{"compound": "AlN", "space_group": "Pmn2_1", "method": "r2SCAN, for one domain at 0 K", "abs(d33) [pC/N]": 2.5}